PBEsol predicts that Cl6 In1 Rb1 Zn1 in #149 has a unit cell volume of 260.9 Å³ and a number of atoms in the cell of 9.
AM05 gives Au2 Nb2 Sr1 in #139 a unit cell volume (10 atoms) of 214.4 Å³.
optB88-vdW predicts that ScSbSe2Te in R3m has a conventional cell volume (hexagonal axes) of 425.8 Å³ and a number of atoms in the cell of 15.
r²SCAN gives I6 Na1 Rb1 Te1 in #149 a volume of the unit cell (9 atoms) of 435.8 Å³ and a volume per atom of 48.43 Å³.
r²SCAN+rVV10 gives Ag2 As4 Ba3 in #12 a volume of the unit cell (Z = 2) of 501.8 Å³ and a volume per atom of 27.88 Å³.
r²SCAN+rVV10 gives Cu1 La1 Mg1 Te3 in #63 a unit cell volume (Z = 4) of 640.1 Å³ and a volume per atom of 26.67 Å³.
HSE06 predicts that Co1 Ge1 in #62 has a volume of the unit cell of 100.4 Å³ and a number of atoms in the cell of 8.
SevenNet-l3i5 (machine-learned potential) gives Hf1 Re3 V1 Zr1 in #186 a unit-cell volume of 207.6 Å³ and a number of atoms in the cell of 12.
r²SCAN predicts that Cu2 Eu3 P4 Zn2 in #164 has a unit cell volume of 214.5 Å³ and a number of formula units Z of 1.
LDA predicts that Ca1 Nb2 O6 in #12 has a unit cell volume of 238.3 Å³ and a number of formula units Z of 2.
vdW-DF2 predicts that half-Heusler LiZnP has a unit cell volume (Z = 4) of 204.8 Å³.
PET-OMAD-S (machine-learned potential) gives chernovite (YAsO4) a unit cell volume of 316.8 Å³ and a number of atoms in the cell of 24.
r²SCAN gives Al1 Ti1 in #51 a volume of the conventional unit cell of 64.68 Å³ and a number of formula units Z of 2.
PBEsol predicts that cubic antiperovskite Ca3SiO has a volume of the unit cell (5 atoms) of 101.4 Å³.
PET-MAD (a learned potential that was trained on r²SCAN), at its own relaxed structure and not DFT's gives A15 Mo3Al in #223 a cell volume V of 121.8 Å³, a number of formula units Z of 2 and a volume per atom of 15.23 Å³.
r²SCAN+rVV10 predicts that zircon-type TbAsO4 has a volume of the conventional unit cell (Z = 4) of 314.4 Å³.
TM predicts that Cd1 Ga1 Ir2 in #225 has a conventional cell volume of 240.3 Å³ and a number of atoms in the cell of 16.
r²SCAN predicts that B2 Co5 Mn1 Ta2 in #127 has a conventional cell volume of 218.2 Å³ and a number of formula units Z of 2.
r²SCAN+rVV10 predicts that Al3 Cs1 Li2 Zn10 in #189 has a cell volume V of 290.2 Å³ and a number of atoms in the cell of 16.
r²SCAN gives Ag1 Pd1 Si2 Sr1 in #119 a unit-cell volume (10 atoms) of 192.0 Å³ and a volume per atom of 19.20 Å³.
PBE+D3 predicts that Sn3C2Ge in Cm has a unit cell volume of 484.9 Å³, a number of formula units Z of 4 and a volume per atom of 20.20 Å³.
PBE predicts that EuIrBi in Pnma has a volume of the conventional unit cell (12 atoms) of 291.0 Å³.
r²SCAN+rVV10 predicts that Ba2 O1 in #72 has a unit cell volume (12 atoms) of 580.7 Å³ and a volume per atom of 48.39 Å³.
PET-OMat-S (machine-learned potential) gives Fe3Pd in P-6m2 a unit cell volume (Z = 1) of 46.35 Å³.